{"compound": "cubic C4 Hf3 Nb1", "space_group": "#221", "method": "DFT (LDA)", "unit cell volume (8 atoms) [Å³]": 93.28}
{"compound": "tetragonal Cr1 O6 Ti2", "space_group": "#136", "method": "r²SCAN+U", "unit cell volume [Å³]": 182.2, "number of atoms in the cell": 18}
{"compound": "YPt2Zn9", "space_group": "I41/amd", "method": "DFT-r2SCAN", "unit cell volume (48 atoms) [Å³]": 748.8}
{"compound": "monoclinic Al1 N3 Si1 Sr1", "space_group": "#9", "method": "DFT-r2SCAN", "unit cell volume (24 atoms) [Å³]": 293.3}
{"compound": "Y2AuMg", "space_group": "Fm-3m", "method": "DFT-PBEsol", "unit cell volume (16 atoms) [Å³]": 381.5}
{"compound": "triclinic Cu1 W1", "space_group": "#2", "method": "PET-OMat-S (machine-learned potential)", "unit cell volume [Å³]": 56.83, "number of atoms in the cell": 4, "volume per atom [Å³]": 14.21}
{"compound": "Ca3Fe2PbO9", "space_group": "P-3m1", "method": "DFT-PBEsol", "unit cell volume [Å³]": 187.4, "number of formula units Z": 1}
{"compound": "tetragonal Ba2 Ir1 O4", "space_group": "#139", "method": "DFT-PBE", "unit cell volume [Å³]": 219.4, "number of formula units Z": 2}
{"compound": "hexagonal O1 Sn3 Ti5", "space_group": "#193", "method": "DFT-r2SCAN", "unit cell volume (18 atoms) [Å³]": 299.3, "volume per atom [Å³]": 16.63}
{"compound": "tetragonal Ca4 Ge3 Na1", "space_group": "#140", "method": "DFT-r2SCAN", "unit cell volume [Å³]": 867.2, "number of atoms in the cell": 32}
{"compound": "triclinic Ag6 Al5 B1 O24 Si6", "space_group": "#1", "method": "DFT-HSE06", "unit cell volume [Å³]": 538.0, "number of formula units Z": 1, "volume per atom [Å³]": 12.81}
{"compound": "monoclinic N1 V1 W1", "space_group": "#10", "method": "DFT-PBEsol", "unit cell volume [Å³]": 66.00, "number of atoms in the cell": 6, "volume per atom [Å³]": 11.00}
{"compound": "hexagonal F1 H1 Mg1 O5 Pt2", "space_group": "#176", "method": "DFT-r2SCAN", "unit cell volume [Å³]": 1034, "number of atoms in the cell": 60, "volume per atom [Å³]": 17.23}
{"compound": "orthorhombic Ho2 Pt1", "space_group": "#62", "method": "DFT-r2SCAN", "unit cell volume (Z = 4) [Å³]": 292.1}
{"compound": "monoclinic Al1 In3 Mg2 Te8", "space_group": "#5", "method": "PET-OMAD-S (machine-learned potential)", "unit cell volume [Å³]": 939.8, "number of formula units Z": 2}
{"compound": "tetragonal O3 Sn1 Zr1", "space_group": "#99", "method": "SevenNet-l3i5 (machine-learned potential)", "unit cell volume [Å³]": 75.34, "number of atoms in the cell": 5}
{"compound": "gamma-Nb5Si3", "method": "DFT-r2SCAN", "unit cell volume [Å³]": 259.5, "number of formula units Z": 2, "volume per atom [Å³]": 16.22}
{"compound": "orthorhombic Cu2 Hg1 S3 Se1 Si1", "space_group": "#31", "method": "r²SCANh", "unit cell volume (Z = 2) [Å³]": 319.4}
{"compound": "orthorhombic Ge3 Pd1 Sr1", "space_group": "#42", "method": "DFT-r2SCAN", "unit cell volume (20 atoms) [Å³]": 413.0}
{"compound": "orthorhombic Fe14 Si1 Ti1", "space_group": "#65", "method": "DFT-r2SCAN", "unit cell volume (Z = 2) [Å³]": 378.9}
{"compound": "monoclinic O6 Pb1 Pu2", "space_group": "#12", "method": "DFT-r2SCAN", "unit cell volume (18 atoms) [Å³]": 314.8}
{"compound": "HgMg3S3Te", "space_group": "P3m1", "method": "DFT-PBEsol", "unit cell volume (8 atoms) [Å³]": 205.5, "volume per atom [Å³]": 25.68}
{"compound": "tetragonal As2 In3 K1 Se2", "space_group": "#115", "method": "PET-MAD-S 1.6 (machine-learned potential)", "unit cell volume [Å³]": 254.7, "number of formula units Z": 1}
{"compound": "monoclinic Br1 Ca4 Cl3 Se2", "space_group": "#8", "method": "r²SCAN+SOC", "unit cell volume [Å³]": 571.6, "number of atoms in the cell": 20, "volume per atom [Å³]": 28.58}